When Cd<sub>4</sub>GaP<sub>7</sub> (P1) (dopants on nearby sites) is calculated with PET-OMAD-S (machine-learned potential), the binding energy E<sub>b</sub> of the defect pair (negative for attraction) is 0.268 eV.